Computed values

| crystal | space group | functional | unit cell volume [Å³] | number of atoms in the cell |
|---|---|---|---|---|
| Y4IrGe3 | Pmm2 | r²SCAN | 180.5 | 8 |